DFT results

NaKRb2Cs8As4 (#44)
functional: OFR2
remark: doubtful: it includes the strain energy of another functional's geometry
formation energy: -0.37 eV per atom